| compound | space group | theory | E$_{form}$ [eV atom⁻¹] |
|---|---|---|---|
| As1 Ca1 Ge1 Ru2 | I4mm, tetragonal | rVV10 | -0.52 |
| Pd1 Rh1 Zn2 | Fm-3m, cubic | r2SCAN | -0.56 |